Simulation summary

We ran HSE06 on monoclinic Zr(HPO4)2·H2O (P2_1/c, no. 14) and found that its theoretical smallest valence-to-conduction band separation at the same k-point is 6.90 eV and its theoretical SOC-corrected band gap is 6.83 eV.
When rhombohedral FrGdPo2 (R-3m, no. 166) is calculated with HSE06, the theoretical smallest valence-to-conduction band separation at the same k-point is 1.75 eV.
We ran r2SCAN+U on tetragonal Ra2FeNpO6 (I4/mmm, no. 139) and found that its theoretical smallest valence-to-conduction band separation at the same k-point is 1.53 eV and its theoretical SOC-corrected band gap is 1.12 eV.
When spinel ZnGa2O4 (Fd-3m, no. 227) (on the r2SCAN structure) is calculated with G0W0 from HSE06, the theoretical smallest valence-to-conduction band separation at the same k-point is 5.66 eV.
When monoclinic C5H5CuN6O (P2_1/c, no. 14) is calculated with HSE06, the theoretical smallest valence-to-conduction band separation at the same k-point is 1.35 eV and the theoretical SOC-corrected band gap is 1.25 eV.
When monoclinic MgPu2Br6 (C2/m, no. 12) is calculated with HSE06, the theoretical smallest valence-to-conduction band separation at the same k-point is 1.25 eV.
We ran HSE06 on Na2InF5 (Cmcm) and found that its theoretical smallest valence-to-conduction band separation at the same k-point is 6.96 eV and its theoretical SOC-corrected band gap is 6.95 eV.
When monoclinic K2AuAlCl6 (C2, no. 5) is calculated with HSE06, the theoretical smallest valence-to-conduction band separation at the same k-point is 5.61 eV, the theoretical SOC-corrected band gap is 5.09 eV and the theoretical SOC-corrected minimum direct gap is 5.35 eV.
When tetragonal MgFeCrO4 (P4_122, no. 91) is calculated with HSE06, the theoretical smallest valence-to-conduction band separation at the same k-point is 3.15 eV.
When zircon-type YAsO4 (I41/amd) is calculated with GW (G0W0 from r2SCAN), the theoretical smallest valence-to-conduction band separation at the same k-point is 7.19 eV, the QP weight at the VBM is 0.78, the quasiparticle weight at the conduction band minimum is 0.84, the theoretical SOC-corrected band gap is 7.19 eV and the theoretical SOC-corrected minimum direct gap is 7.19 eV.
When AgTaF8 (Cmcm) is calculated with HSE06, the theoretical smallest valence-to-conduction band separation at the same k-point is 2.76 eV and the theoretical SOC-corrected band gap is 2.77 eV.
When KNpI6 (C2/m) is calculated with HSE06, the theoretical smallest valence-to-conduction band separation at the same k-point is 0.57 eV.
When RbCe2CuS4 (Cmcm) is calculated with HSE06, the theoretical smallest valence-to-conduction band separation at the same k-point is 2.02 eV.
We ran HSE06 on tetragonal Cu2BeSnTe4 (I-4, no. 82) and found that its theoretical smallest valence-to-conduction band separation at the same k-point is 0.99 eV.
When AuScS2 (P2/c) is calculated with HSE06, the theoretical smallest valence-to-conduction band separation at the same k-point is 2.53 eV, the theoretical SOC-corrected band gap is 1.76 eV and the theoretical SOC-corrected minimum direct gap is 2.37 eV.
When Sr3ZrO5 (Immm) is calculated with r2SCAN, the theoretical smallest valence-to-conduction band separation at the same k-point is 3.61 eV.
When trigonal SrErInBr6 (P-31c, no. 163) is calculated with HSE06 (remark: 4f levels left out), the theoretical smallest valence-to-conduction band separation at the same k-point is 4.06 eV.
We ran HSE06 on orthorhombic Sm3GaO6 (Cmc2_1, no. 36) (remark: 4f levels left out) and found that its theoretical smallest valence-to-conduction band separation at the same k-point is 5.47 eV.
When trigonal ZnNpBr6 (P-31m, no. 162) is calculated with HSE06, the theoretical smallest valence-to-conduction band separation at the same k-point is 2.84 eV.
We ran HSE06 on monoclinic Mg3Ga2Cl8 (C2/m, no. 12) and found that its theoretical smallest valence-to-conduction band separation at the same k-point is 4.94 eV and its theoretical SOC-corrected band gap is 4.93 eV.
We ran HSE06 on chrysoberyl (BeAl2O4) and found that its theoretical smallest valence-to-conduction band separation at the same k-point is 8.38 eV, its mass density is 3.72 g/cc and its energy above the convex hull of competing phases is -17 meV atom⁻¹. As measured, it has a band gap of 9.0 eV (approximate value) and a density of 3.76 g/cm³ (chrysoberyl, 298 K).
We ran r2SCAN+U+rVV10 on Rb2LiVCl6 (C2/m) and found that its theoretical smallest valence-to-conduction band separation at the same k-point is 1.68 eV.
When ZnGaF6 (R-3) is calculated with HSE06, the theoretical smallest valence-to-conduction band separation at the same k-point is 1.28 eV.
We ran HSE06 on C19H24Cl2N2O9 (P1) and found that its theoretical smallest valence-to-conduction band separation at the same k-point is 3.93 eV and its theoretical SOC-corrected band gap is 3.76 eV.
When orthorhombic SrAu2SiSe4 (C222_1, no. 20) is calculated with HSE06, the theoretical smallest valence-to-conduction band separation at the same k-point is 1.75 eV.
When tetragonal Gd2ReO5 (I4/m, no. 87) is calculated with r2SCAN, the theoretical smallest valence-to-conduction band separation at the same k-point is 1.36 eV and the theoretical SOC-corrected band gap is 1.17 eV.
We ran HSE06 on monoclinic TlHgSbS3 (P2_1/m, no. 11) and found that its theoretical smallest valence-to-conduction band separation at the same k-point is 1.50 eV, its theoretical SOC-corrected band gap is 1.43 eV and its theoretical SOC-corrected minimum direct gap is 1.43 eV.
When trigonal Pb3HfSn2O9 (P-3, no. 147) is calculated with HSE06, the theoretical smallest valence-to-conduction band separation at the same k-point is 4.06 eV.
We ran HSE06 on orthorhombic Cs2Mg3GeAs4 (C222, no. 21) and found that its theoretical smallest valence-to-conduction band separation at the same k-point is 1.42 eV and its theoretical SOC-corrected band gap is 1.36 eV.
We ran HSE06 on RbNdSiSe4 (P21/m) (remark: 4f levels left out) and found that its theoretical smallest valence-to-conduction band separation at the same k-point is 2.93 eV.
We ran HSE06 on monoclinic BiZnO2Cl (P2_1/m, no. 11) and found that its theoretical smallest valence-to-conduction band separation at the same k-point is 5.01 eV and its theoretical SOC-corrected band gap is 4.25 eV.
When monoclinic PtRuO4 (P2_1/c, no. 14) is calculated with HSE06, the theoretical smallest valence-to-conduction band separation at the same k-point is 1.69 eV.